DFT results

Task: estimate the HSE06+SOC result for In₅As₃Se₃ (Pmm2).
Answer: σaa/τ at zero doping and T = 600 K 0.0015 ×10¹⁸ per Ω m s, σaa/τ at zero doping and T = 900 K 0.042 ×10¹⁸ per Ω m s, intrinsic electrical conductivity in the b direction divided by the relaxation time at 600 K 0.0011 ×10¹⁸ per Ω m s, intrinsic electrical conductivity in the b direction divided by the relaxation time at 900 K 0.030 ×10¹⁸ per Ω m s, undoped conductivity σ along lattice vector c divided by scattering time τ at 600 K 0.0010 ×10¹⁸ per Ω m s and undoped conductivity σ along lattice vector c divided by scattering time τ at 900 K 0.029 ×10¹⁸ per Ω m s

Task: estimate the r²SCAN+SOC result for the lithium lanthanum silicide Li₂La₂Si₃ (Cmcm) (remark: The undoped crystal's own electrons and holes change the coefficient by 10 μV/K or more up to 10²⁰ per cm³ at 300 K, up to 10²¹ at 600 K and up to 10²¹ at 900 K, and the second set's often at heavier doping and lower temperature too. Those values, of which some even have their sign reversed, hang on the overlap, and on giving electrons and holes the same relaxation time. r2SCAN can close a real gap. HSE06 gives these bands no gap).
Answer: σaa/τ at zero doping and T = 300 K 55 ×10¹⁸ per Ω m s, σaa/τ at zero doping and T = 600 K 65 ×10¹⁸ per Ω m s, σaa/τ at zero doping and T = 900 K 74 ×10¹⁸ per Ω m s, intrinsic electrical conductivity in the b direction divided by the relaxation time at room temperature 19 ×10¹⁸ per Ω m s, intrinsic electrical conductivity in the b direction divided by the relaxation time at 600 K 26 ×10¹⁸ per Ω m s and intrinsic electrical conductivity in the b direction divided by the relaxation time at 900 K 31 ×10¹⁸ per Ω m s

Q: What does r²SCAN+SOC give for Ag₂HgSiSeS₃ (Cm) (remark: The undoped crystal's own electrons and holes change the coefficient by 10 μV/K or more up to 10¹⁸ per cm³ at 600 K and up to 10¹⁹ at 900 K, and the second set's often at heavier doping and lower temperature too. Those values, of which some even have their sign reversed, hang on the gap, and on giving electrons and holes the same relaxation time. r2SCAN usually makes a gap too narrow. HSE06 gives these bands a gap of 1.33 eV)?
A: The ratio of electrical conductivity to relaxation time at 600 K without doping is 0.0078 ×10¹⁸ per Ω m s and the ratio of electrical conductivity to relaxation time at 900 K without doping is 0.12 ×10¹⁸ per Ω m s.

Q: What does r²SCAN+SOC give for Cu2InGaTe4 (I-4) (remark: The undoped crystal's own electrons and holes change the coefficient by 10 μV/K or more up to 10¹⁸ per cm³ at 600 K and up to 10¹⁹ at 900 K, and the second set's often at heavier doping and lower temperature too. Those values, of which some even have their sign reversed, hang on the gap, and on giving electrons and holes the same relaxation time. r2SCAN usually makes a gap too narrow. HSE06 gives these bands a gap of 1.00 eV)?
A: The σaa/τ at zero doping and T = 300 K is 0.00011 ×10¹⁸ per Ω m s, the σaa/τ at zero doping and T = 600 K is 0.028 ×10¹⁸ per Ω m s, the σaa/τ at zero doping and T = 900 K is 0.25 ×10¹⁸ per Ω m s, the undoped conductivity σ along lattice vector c divided by scattering time τ at room temperature is 9.7e-05 ×10¹⁸ per Ω m s, the undoped conductivity σ along lattice vector c divided by scattering time τ at 600 K is 0.025 ×10¹⁸ per Ω m s and the undoped conductivity σ along lattice vector c divided by scattering time τ at 900 K is 0.21 ×10¹⁸ per Ω m s.

Q: What does HSE06+SOC give for CaCuScSeS2 (Cmcm)?
A: The ratio of electrical conductivity to relaxation time at 900 K without doping is 0.00026 ×10¹⁸ per Ω m s.

Task: estimate the r²SCAN+SOC result for CuPt2S4 (P2/m) (remark: The undoped crystal's own electrons and holes change the coefficient by 10 μV/K or more up to 10¹⁹ per cm³ at 600 K and up to 10²⁰ at 900 K, and the second set's often at heavier doping and lower temperature too. Those values, of which some even have their sign reversed, hang on the gap, and on giving electrons and holes the same relaxation time. r2SCAN usually makes a gap too narrow. HSE06 gives these bands a gap of 0.98 eV).
Answer: ratio of electrical conductivity to relaxation time at room temperature without doping 0.0024 ×10¹⁸ per Ω m s, ratio of electrical conductivity to relaxation time at 600 K without doping 0.22 ×10¹⁸ per Ω m s and ratio of electrical conductivity to relaxation time at 900 K without doping 1.4 ×10¹⁸ per Ω m s

Task: estimate the r²SCAN+SOC result for Rh2(SO4)3 (R-3) (remark: The holes are so heavy that they may hop rather than move in bands, which the calculation assumes).
Answer: σaa/τ at zero doping and T = 900 K 3.4e-05 ×10¹⁸ per Ω m s and undoped conductivity σ along lattice vector c divided by scattering time τ at 900 K 3.2e-05 ×10¹⁸ per Ω m s

Q: What does r²SCAN+SOC give for WS₂ (tungsten(IV) sulfide) (P6̄m2) (remark: The undoped crystal's own electrons and holes change the coefficient by 10 μV/K or more up to 10¹⁸ per cm³ at 900 K, and the second set's often at heavier doping and lower temperature too. Those values hang on the gap, and on giving electrons and holes the same relaxation time. r2SCAN usually makes a gap too narrow. HSE06 gives these bands a gap of 1.59 eV)?
A: The σaa/τ at zero doping and T = 600 K is 9.1e-05 ×10¹⁸ per Ω m s and the σaa/τ at zero doping and T = 900 K is 0.0080 ×10¹⁸ per Ω m s.